Calculated properties

According to r2SCAN+rVV10, 1L-PdSe$_2$ supported on Bi (0001) has an unrelaxed work of adhesion of 0.415 J/m^2, an interface distance d of 2.66 Å, a work function Φ of the contact of 4.23 eV and a shift of the vacuum level caused by the 2D overlayer of 0.328 eV.
At the r2SCAN+rVV10 level, 1L-WSSe (Se side down) supported on Os (0001) shows an unrelaxed work of adhesion of 1.22 J/m^2, an interface distance d of 2.51 Å, a work function Φ of the contact of 5.36 eV and a shift of the vacuum level caused by the 2D overlayer of -0.533 eV.
At the r2SCAN+rVV10 level, 1L-WS$_2$ supported on 1T-TaS$_2$ shows an unrelaxed work of adhesion of 0.307 J/m^2, an interface distance d of 3.268 Å and a work function Φ of the contact of 5.197 eV.
According to r2SCAN+rVV10, 1L-antimonene supported on Hf (0001) has an unrelaxed work of adhesion of 1.683 J/m^2, an interface distance d of 2.589 Å, a work function Φ of the contact of 4.540 eV and a shift of the vacuum level caused by the 2D overlayer of -0.262 eV.
At the r2SCAN+rVV10 level, monolayer Bi2Se3 on W(111) (remark: the sheet didn't stay whole) shows an unrelaxed work of adhesion of 4.62 J/m^2, an interface distance d of 1.69 Å, a work function Φ of the contact of 4.27 eV and a shift of the vacuum level caused by the 2D overlayer of 0.767 eV.
According to r2SCAN+rVV10, 1L-α-In$_2$Se$_3$ (octahedral In down) supported on Al (100) (remark: the sheet didn't stay whole) has an unrelaxed work of adhesion of 3.78 J/m^2, an interface distance d of 1.82 Å, a work function Φ of the contact of 4.35 eV and a shift of the vacuum level caused by the 2D overlayer of 0.137 eV.
At the r2SCAN+rVV10 level, monolayer α-In2Se3 (octahedral In down) on Ti(11-20) (remark: the sheet didn't stay whole) shows an unrelaxed work of adhesion of 6.63 J/m^2, an interface distance d of 0.865 Å, a work function Φ of the contact of 3.32 eV and a shift of the vacuum level caused by the 2D overlayer of 1.14 eV.
According to r2SCAN+rVV10, 1L-WSi$_2$N$_4$ supported on Au (110) has an unrelaxed work of adhesion of 0.473 J/m^2, an interface distance d of 2.915 Å, a work function Φ of the contact of 5.033 eV and a shift of the vacuum level caused by the 2D overlayer of -0.866 eV.
According to r2SCAN+rVV10, 1L-GaS supported on PdTe$_2$ has an unrelaxed work of adhesion of 0.224 J/m^2, an interface distance d of 3.56 Å, a work function Φ of the contact of 4.79 eV and a shift of the vacuum level caused by the 2D overlayer of -0.138 eV.
At the r2SCAN+rVV10 level, 1L-MoSi$_2$N$_4$ supported on Ca$_2$N shows an unrelaxed work of adhesion of 0.842 J/m^2, an interface distance d of 2.525 Å, a work function Φ of the contact of 3.656 eV and a shift of the vacuum level caused by the 2D overlayer of -0.422 eV.
According to r2SCAN+rVV10, monolayer PtS2 on Ag(100) has an unrelaxed work of adhesion of 0.882 J/m^2, an interface distance d of 2.432 Å, a work function Φ of the contact of 4.343 eV and a shift of the vacuum level caused by the 2D overlayer of 0.706 eV.
According to r2SCAN+rVV10, 1L-ZrSe$_3$ supported on Au (100) (remark: the sheet didn't stay whole) has an unrelaxed work of adhesion of 1.06 J/m^2, an interface distance d of 2.57 Å, a work function Φ of the contact of 5.16 eV and a shift of the vacuum level caused by the 2D overlayer of -0.0690 eV.
According to r2SCAN+rVV10, 1L-MoS$_2$ supported on Rh (100) has an unrelaxed work of adhesion of 1.90 J/m^2, an interface distance d of 2.17 Å, a work function Φ of the contact of 5.20 eV and a shift of the vacuum level caused by the 2D overlayer of -0.172 eV.
At the r2SCAN+rVV10 level, 1L-WSe$_2$ supported on NiAl (110) shows an unrelaxed work of adhesion of 0.595 J/m^2, an interface distance d of 2.57 Å, a work function Φ of the contact of 4.89 eV and a shift of the vacuum level caused by the 2D overlayer of -0.678 eV.
At the r2SCAN+rVV10 level, monolayer ZrNCl on VTe2 shows an unrelaxed work of adhesion of 0.257 J/m^2, an interface distance d of 3.409 Å, a work function Φ of the contact of 4.831 eV and a shift of the vacuum level caused by the 2D overlayer of -0.012 eV.
At the r2SCAN+rVV10 level, 1L-GeS supported on VTe$_2$ shows an unrelaxed work of adhesion of 0.318 J/m^2, an interface distance d of 3.373 Å, a work function Φ of the contact of 4.805 eV and a shift of the vacuum level caused by the 2D overlayer of 0.045 eV.
At the r2SCAN+rVV10 level, monolayer InSe on TiN(110) (remark: the sheet didn't stay whole) shows an unrelaxed work of adhesion of 2.216 J/m^2, an interface distance d of 2.424 Å, a work function Φ of the contact of 3.066 eV and a shift of the vacuum level caused by the 2D overlayer of 1.719 eV.
According to r2SCAN+rVV10, 1L-GeS supported on W (110) (remark: the sheet didn't stay whole) has an unrelaxed work of adhesion of 3.223 J/m^2, an interface distance d of 2.23 Å, a work function Φ of the contact of 4.910 eV and a shift of the vacuum level caused by the 2D overlayer of -0.276 eV.
According to r2SCAN+rVV10, monolayer α-In2Se3 (tetrahedral In down) on Pd(100) (remark: the sheet didn't stay whole) has an unrelaxed work of adhesion of 2.019 J/m^2, an interface distance d of 2.064 Å, a work function Φ of the contact of 5.174 eV and a shift of the vacuum level caused by the 2D overlayer of 0.273 eV.
According to r2SCAN+rVV10, monolayer BiOCl on TiC(100) has an unrelaxed work of adhesion of 0.321 J/m^2, an interface distance d of 3.172 Å, a work function Φ of the contact of 4.630 eV and a shift of the vacuum level caused by the 2D overlayer of -0.068 eV.
At the r2SCAN+rVV10 level, 1L-arsenene supported on VS$_2$ shows an unrelaxed work of adhesion of 0.290 J/m^2, an interface distance d of 3.268 Å, a work function Φ of the contact of 5.675 eV and a shift of the vacuum level caused by the 2D overlayer of -0.528 eV.
According to r2SCAN+rVV10, 1L-SnO supported on Ir (100) has an unrelaxed work of adhesion of 2.770 J/m^2, an interface distance d of 2.109 Å, a work function Φ of the contact of 5.751 eV and a shift of the vacuum level caused by the 2D overlayer of -1.157 eV.
According to r2SCAN+rVV10, 1L-PtS$_2$ supported on Au (110) has an unrelaxed work of adhesion of 0.882 J/m^2, an interface distance d of 2.338 Å, a work function Φ of the contact of 5.076 eV and a shift of the vacuum level caused by the 2D overlayer of 0.000 eV.
At the r2SCAN+rVV10 level, 1L-SnSe supported on In (101) shows an unrelaxed work of adhesion of 0.538 J/m^2, an interface distance d of 3.122 Å, a work function Φ of the contact of 3.947 eV and a shift of the vacuum level caused by the 2D overlayer of 0.028 eV.
At the r2SCAN+rVV10 level, monolayer ZrSe2 on TaN(110) shows an unrelaxed work of adhesion of 1.804 J/m^2, an interface distance d of 2.454 Å, a work function Φ of the contact of 4.481 eV and a shift of the vacuum level caused by the 2D overlayer of 0.516 eV.
According to r2SCAN+rVV10, 1L-InSe supported on Pb (110) has an unrelaxed work of adhesion of 0.357 J/m^2, an interface distance d of 2.982 Å, a work function Φ of the contact of 3.760 eV and a shift of the vacuum level caused by the 2D overlayer of 0.472 eV.
At the r2SCAN+rVV10 level, monolayer PtSe2 on Bi(0001) shows an unrelaxed work of adhesion of 0.319 J/m^2, an interface distance d of 3.109 Å, a work function Φ of the contact of 3.979 eV and a shift of the vacuum level caused by the 2D overlayer of 0.536 eV.
According to r2SCAN+rVV10, 1L-PtS$_2$ supported on Ti$_3$C$_2$Cl$_2$ has an unrelaxed work of adhesion of 0.246 J/m^2, an interface distance d of 3.344 Å, a work function Φ of the contact of 4.507 eV and a shift of the vacuum level caused by the 2D overlayer of 0.253 eV.
At the r2SCAN+rVV10 level, 1L-α-In$_2$Se$_3$ (tetrahedral In down) supported on Au (110) shows an unrelaxed work of adhesion of 0.634 J/m^2, an interface distance d of 2.492 Å, a work function Φ of the contact of 4.996 eV and a shift of the vacuum level caused by the 2D overlayer of 0.660 eV.
At the r2SCAN+rVV10 level, 1L-SnSe supported on Sc (0001) (remark: the sheet didn't stay whole) shows an unrelaxed work of adhesion of 4.26 J/m^2, a work function Φ of the contact of 3.73 eV and a shift of the vacuum level caused by the 2D overlayer of 0.873 eV.
According to r2SCAN+rVV10, 1L-PbI$_2$ supported on Rh (110) (remark: the sheet didn't stay whole) has an unrelaxed work of adhesion of 1.795 J/m^2, an interface distance d of 2.082 Å, a work function Φ of the contact of 4.606 eV and a shift of the vacuum level caused by the 2D overlayer of 0.124 eV.
According to r2SCAN+rVV10, 1L-InSe supported on Ti$_2$CCl$_2$ has an unrelaxed work of adhesion of 0.207 J/m^2, an interface distance d of 3.44 Å, a work function Φ of the contact of 4.86 eV and a shift of the vacuum level caused by the 2D overlayer of 0.0608 eV.